ScCd2Sn in No. 123 was studied in r²SCAN, where its width of the hyperbolic frequency range equals 0.00 eV and its average interband contribution to Im(ε) in the 800–2500 nm range equals 31.

Zr2Ru3OsSi2 in Pn-3m was studied in a fit to the RPA's screening (on r²SCAN's bands), where its range-separation parameter μ equals 1.52 Å⁻¹.